Simulation summary

rock-salt BaTe (Fm-3m) / diffusion Monte Carlo on cohesion (with LDA's fixed nodes) / cohesive energy E_coh from diffusion quantum Monte Carlo 4.28 eV per atom; vs observed: cohesive energy 707 kJ/mol (heats of formation)
KLi2YI6 (R3) / diffusion Monte Carlo on cohesion (with LDA's fixed nodes) / cohesive energy E_coh from diffusion quantum Monte Carlo 3.20 eV per atom
SiI3 (hexaiododisilane) (R-3) / diffusion Monte Carlo on cohesion (with LDA's fixed nodes) / cohesive energy E_coh from diffusion quantum Monte Carlo 2.57 eV per atom
ordered MgGeSb0.5P1.5 (C2) / diffusion Monte Carlo on cohesion (with LDA's fixed nodes) / cohesive energy E_coh from diffusion quantum Monte Carlo 3.24 eV per atom